Task: estimate the r2SCAN result for a random substitutional alloy of SrSixGe1−xO3 (x = 0.125) (C2/c).
Answer: mean nearest neighbour distances (Si–O) 1.64 Å and mean nearest neighbour distances (Ge–O) 1.76 Å

Q: What does r2SCAN give for γ-O8P2Zn3 (P21/c)?
A: The electron Frohlich coupling is 3.09, the electron polaron binding is 154 meV, the electron polaron mass is 0.85 m_e, the hole Frohlich coupling is 7.31 and the mean longitudinal polar phonon is 48 meV.

Q: What does HSE06 with spin–orbit coupling give for electron transport in In2SeTe2 (I41md)?
A: The Seebeck coefficient at 600 K (doping 1e+18 per cm³) is -571 μV/K, the Seebeck coefficient at 600 K (doping 1e+19 per cm³) is -380 μV/K, the Seebeck coefficient at 600 K (doping 1e+20 per cm³) is -214 μV/K and the Seebeck coefficient at 600 K (doping 1e+21 per cm³) is -78 μV/K.

Task: estimate the r2SCAN result for IrSi2Zr2 (P4/mbm).
Answer: nearest neighbours (Si–Si) 2.40 Å, nearest neighbours (Ir–Si) 2.44 Å and nearest neighbours (Zr–Si) 2.74 Å

Q: What does r2SCAN+U give for Ni2O4Zn (I41/a)?
A: The mean phonon frequency (Zn) is 188 cm-1, the mean phonon frequency (Ni) is 309 cm-1 and the mean phonon frequency (O) is 469 cm-1.

Task: estimate the r2SCAN+rVV10 result for Si2Te (Cmcm).
Answer: mean on site force constant (Si) 203 N/m and mean on site force constant (Te) 113 N/m

Task: estimate the HSE06+BSE result for LuO4Sb (I41/a).
Answer: refractive index at 589 nm with excitons 2.087

Q: What does SevenNet-l3i5 (machine-learned potential) give for AgGeV (P4/nmm)?
A: The shear modulus (Hill average) is 19.80 GPa, the Young's modulus (Hill average) is 56.12 GPa, the elastic constant C11 is 123.5 GPa, the elastic constant C12 is 112.5 GPa, the elastic constant C13 is 85.27 GPa and the elastic constant C33 is 219.2 GPa.

Task: estimate the r2SCAN result for Rb2Sc12Ge3S12 (C2/m).
Answer: shear modulus 38 GPa and Young's modulus 94 GPa

Task: estimate the r2SCAN result for CuFe2Pt4Rh (P4mm).
Answer: sizes of spin moments (with spin-orbit coupling, Fe) 3.29 μB, sizes of spin moments (with spin-orbit coupling, Rh) 0.94 μB and net spin moment (with spin-orbit coupling) 8.66 μB per formula unit

Task: estimate the r2SCAN result for CoGeTa (F-43m).
Answer: bulk over shear modulus 1.79, longitudinal sound speed 5.61 km/s, transverse sound speed 3.17 km/s, mean sound speed 3.53 km/s, Debye temperature 425 K and minimum lattice thermal conductivity 1.1 W/(m K)

Task: estimate the HSE06 result for alfredopetrovite (Al2(SeO3)3·6H2O).
Answer: computed least direct gap 6.42 eV and computed band gap with spin-orbit coupling 6.41 eV

Task: estimate the r2SCAN+rVV10 result for La3MoAs5 (P21/c).
Answer: formation energy -1.24 eV per atom

Task: estimate the HSE06 result for O8SrZn7 (P3m1).
Answer: computed band gap with spin-orbit coupling 2.67 eV, density 5.43 g/cm³ and energy above competing phases 57 meV/atom

Task: estimate the HSE06 result for Br6CsCuIr (C2).
Answer: computed least direct gap 1.46 eV and computed band gap with spin-orbit coupling 1.32 eV

Q: What does r2SCAN give for GaAlP2 (P-4m2)?
A: The powder d is 23.9 pm/V, the largest d with pump and harmonic polarised alike is 32.7 pm/V and the Miller ratio is 0.061 pm/V.

Task: estimate the r2SCAN result for ZnPtO3 (R-3) (at 600 K).
Answer: lattice thermal conductivity 5.5 W/(m K), isotopically pure lattice thermal conductivity 5.5 W/(m K), lattice thermal conductivity in 100 nm grains 4.1 W/(m K), lattice thermal diffusivity 1.6 mm²/s, isochoric heat capacity 3.53 MJ/(m³ K) and heat capacity weighted anharmonic linewidth percent of frequency 2.3

Task: estimate the r2SCAN+rVV10 result for MgSb2Te4 (C2/m).
Answer: bulk over shear modulus 1.89, longitudinal sound speed 3.25 km/s, transverse sound speed 1.81 km/s, mean sound speed 2.01 km/s, Debye temperature 189 K and minimum lattice thermal conductivity 0.38 W/(m K)

Task: estimate the SevenNet-l3i5 (machine-learned potential) result for ZrPd2Cu (I4/mmm) (-1.5% biaxial strain in the (110) plane).
Answer: energy relative to the unstrained cell 5.208 meV/atom and mean in-plane stress, positive in tension -3.432 GPa

Q: What does r2SCAN+rVV10 give for Gd2I2Sn (P-3m1)?
A: The shear modulus is 13 GPa and the Young's modulus is 33 GPa.

Task: estimate the r2SCAN with spin–orbit coupling result for LaCu3Se3 (P-31m).
Answer: valence spin splitting 0.00 meV, valence spin splitting coefficient α 0.00 eV Å, conduction spin splitting 0.00 meV and conduction spin splitting coefficient α 0.00 eV Å

Q: What does PBEsol give for BiKLi2S4 (I-42m)?
A: The elastic Debye temperature is 225.5 K.

Task: estimate the r2SCAN result for Au3Ga4La2Sn (P-4m2).
Answer: states at the Fermi level 0.34 per eV per atom

Task: estimate the HSE06 result for CrGeRu2 (P4/mmm).
Answer: computed band gap 0.00 eV